1. CoIrCuSi (F-43m): DFT (r2SCAN) interband imaginary permittivity ε″ at 3 eV 10, interband imaginary permittivity ε″ at 5 eV 8.2
2. ScTi5In2 (Amm2): DFT (r2SCAN) magnetic moment 1.01 μB per atom
3. Hf4FeCuP2 (Pm): DFT (r2SCAN) second-order elastic constant C11 305 GPa, second-order elastic constant C12 101 GPa, second-order elastic constant C13 87.4 GPa, second-order elastic constant C22 261 GPa, second-order elastic constant C23 126 GPa, second-order elastic constant C33 235 GPa
4. La2CeNiPt2Sn3 (Amm2): DFT (r2SCAN) magnitude of the Ni quadrupole coupling constant 10.3 MHz, highest ν_NQR(Ni) 5.18 MHz
5. YP5 (P21/m), phosphorus-site vacancy, site 4f at 0.29 0.53 0.4: DD-RSH-CAM (0/+) level relative to the valence band maximum 0.60 eV, donor ionization energy (0/+) 0.04 eV
6. V8N (P42/mnm), V 2p core level, reference: vanadium, in space group 229: DFT (r2SCAN) Fermi-level-referenced binding energy (BE) 512.23 eV, core-level ΔEb 0.13 eV, initial-state shift 0.07 eV, screening correction to the initial-state core-level shift 0.06 eV
7. C2H3N5O2 (P212121): HISS calculated Eg (direct) 5.594 eV
8. BaAg2Zn3 (P6/mmm): DFT (r2SCAN) atomic volume 21.1 Å^3/atom